[HSE] lithium samarium molybdate [P1] (remark: 4f levels left out): calculated band gap = 4.90 eV
[SevenNet-l3i5 (machine-learned potential)] AgAsBa2O6 [I4/m] (remark: doubtful: it relaxed to a cell whose proportions differ from the given one's by over 8%; without LO-TO splitting): highest zone-center phonon = 592 cm-1
[r²SCAN] Zn2GaCr3Se8 [R-3m]: bulk over shear modulus = 2.04, longitudinal sound speed = 4.77 km/s, transverse sound speed = 2.60 km/s, mean sound speed = 2.90 km/s, Debye temperature = 312 K, minimum lattice thermal conductivity = 0.73 W/(m K)
[r²SCAN] calcite-type ytterbium borate, at 600 K: lattice thermal conductivity (a) = 2.8 W/(m K), lattice thermal conductivity (b) = 2.8 W/(m K), lattice thermal conductivity (c) = 3.1 W/(m K)
[r²SCAN+U] Cu2O8Pd3 [C2/m]: volume = 11.1 Å³/atom
[r²SCAN+rVV10 with HSE06 band edges] cubic MgAl2O4(100)/orthorhombic BaTiO3(100) heterojunction: valence offset (film less substrate) = -1.67 eV, conduction offset (film less substrate) = 2.08 eV
[r²SCAN+rVV10] cubic Pd(100) on top of tetragonal AgIn5Se8(001) (remark: this method failed a lab check: work of separation): work of separation = 1.66 J/m²
[r²SCAN+SOC] HNSr [I4mm], (110) slab, 13.2 Å film: calculated band gap = 1.34 eV
[HISS] AgAu2RbSe2 [C2/m]: calculated smallest direct gap = 2.853 eV
[PET-OMat-S (machine-learned potential)] Cu3Ge [I4/mmm]: volume = 12.8 Å³/atom
[r²SCAN+rVV10] AtTeY [Pmmn]: electron mass (along b) = 0.55 m_e, electron mass (along a) = 0.69 m_e, electron mass (along c) = 1.3 m_e
[r²SCAN+rVV10] tetragonal SrZnF4(001) on top of tetragonal ZnGeP2(100): work of separation = 0.64 J/m², shortest distance across = 2.03 Å, interface dipole = -1.37 eV
[r²SCAN shifted to the HSE06 gap] F8HK3Sn [C2/c]: refractive index at 589 nm (along c) = 1.38, refractive index at 589 nm (along b) = 1.38, refractive index at 589 nm (along a) = 1.40
[GGA-PBEsol] AlV3Zn3 [P6_3/m], (0001) slab, 10.9 Å film: surface energy = 1.83 J/m2
[HSE] cubic diamond (carbon), complex formed by a substitutional Si impurity and a substitutional S impurity: binding energy (positive if they attract) (Fermi level at the valence band's top) = -0.53 eV, binding energy (positive if they attract) (Fermi level at mid-gap) = -0.59 eV, binding energy (positive if they attract) (Fermi level at the conduction band's bottom) = -0.01 eV, binding energy (positive if they attract) (between neutral defects) = -0.20 eV
[r²SCAN] AuCu9Pt2 [P4/mmm], neutral vacant Cu site (site 2 of 4), 48-atom cell: density of states within about 0.4 eV of the Fermi level = 0.338 states/eV per atom
[r²SCAN] AgAl2O4Pd [R-3m]: density = 6.46 g/cm³, energy above competing phases = 14 meV/atom, cohesive energy = 5.39 eV/atom, states at Fermi level = 0.05 per eV per atom
[r²SCAN shifted to the HSE06 gap] Ca4O9Ta2 [Pbcn]: onset of direct absorption at 1 per μm = 6.40 eV, calculated onset above band gap = 0.13 eV, onset of direct absorption at 10 per μm = 6.56 eV, direct absorption at 589 nm = 0.00 per μm, efficiency of an ideal solar cell 0.5 μm thick by direct absorption = 0.0 %
[HSE06 with spin–orbit coupling] AgAsIn2S2 [I-4m2], holes in the valence band: Seebeck coefficient at 600 K (doping 1e+18 per cm³) = 618 μV/K, Seebeck coefficient at 600 K (doping 1e+19 per cm³) = 421 μV/K, Seebeck coefficient at 600 K (doping 1e+20 per cm³) = 235 μV/K, Seebeck coefficient at 600 K (doping 1e+21 per cm³) = 94 μV/K
[HSE] Ge5Si11 [P1], N on Ge's site, site 1a at 0.0 0.87 0.37: transition level above valence band (+1/0) = 0.07 eV, transition level below conduction band (+1/0) = 1.01 eV, transition level above valence band (0/-1) = 0.69 eV, transition level below conduction band (0/-1) = 0.39 eV
[r²SCAN+rVV10] Na4VS4 [I-42m]: energy above hull = 88 meV/atom, cohesive energy = 3.60 eV/atom, density = 1.95 g/cm³
[r²SCAN] IrO4Ta [I4_1md] (remark: without LO-TO splitting): highest zone-center phonon = 842 cm-1
[r²SCAN+rVV10] K9InSe7 [P21/c]: energy above hull = 0.0 meV/atom, cohesive energy = 3.01 eV/atom, density = 3.08 g/cm³
[PBE0] hafnium silicate [I4_1/amd], complex formed by F substituting for O and B substituting for Si: transition level above valence band (+1/0) = 0.75 eV, transition level above valence band (0/-2) = 6.90 eV
[r²SCAN] NbNi2Si4Zr [P4mm]: volume = 14.4 Å³/atom
[r²SCAN shifted to the HSE06 gap] ordered Cs0.4Na0.6H [C2/m]: onset of direct absorption at 1 per μm = 4.46 eV, calculated onset above band gap = 0.31 eV, onset of direct absorption at 10 per μm = 4.64 eV, direct absorption at 589 nm = 0.00 per μm, efficiency of an ideal solar cell 0.5 μm thick by direct absorption = 0.0 %
[r²SCAN with HSE06 band edges] γ-tricalcium phosphate, vacant O site, site 18h at 0.16 0.84 0.57, in the growth that favours it most (remark: further charges may be stable): formation energy with Fermi level in mid gap = 1.26 eV
[PET-OMat-S (machine-learned potential)] YZn3Al2 [P6/mmm]: elastic constant C44 = 35.13 GPa, Poisson's ratio (Hill average) = 0.296, longitudinal speed of sound in a polycrystal = 4.801 km/s, transverse speed of sound in a polycrystal = 2.582 km/s, elastic Debye temperature = 328.4 K
[r²SCAN] N4PmTb3 [P2/c] (remark: 4f levels left out): calculated band gap = 0.26 eV
[r²SCAN] BeCuGaSe3 [Cc]: magnetic moment = 0.00 μB/atom
[r²SCAN] Fe9Hf2Zr [R-3m]: mean Bader charge (Hf) = 1.36 e, mean Bader charge (Zr) = 1.59 e, mean Bader charge (Fe) = -0.48 e
[r²SCAN with HSE06 band edges] GeO6SrTe [P312], vacant O site, in the growth that favours it most (remark: further charges may be stable): formation energy with Fermi level at valence band top (charge +2) = -3.05 eV, formation energy with Fermi level at valence band top (charge +1) = -0.91 eV, formation energy with Fermi level at valence band top (charge 0) = 1.54 eV